Computed values

Calculations on Ta2HfMg3Nd2La2Ba2O18 in P21/c, no. 14 with r2SCAN meta-GGA yield a κ_lat along the a axis at 600 K from the phonon Boltzmann equation in r2SCAN of 1.40 W/(m K), a r2SCAN lattice thermal conductivity κL in the b direction at 600 K from the phonon Boltzmann equation of 1.29 W/(m K), a κL along c at 600 K (r2SCAN-BTE) of 1.43 W/(m K), a phonon mean free path at 50% cumulative lattice thermal conductivity at 600 K (BTE, r2SCAN) of 11.9 nm, an isotopically pure average lattice thermal conductivity at 600 K (r2SCAN, BTE) of 1.37 W/(m K) and a four-phonon (4ph) share of scattering among the phonons responsible for heat transport at 600 K from the Peierls–Boltzmann equation in r2SCAN of 18.4 %.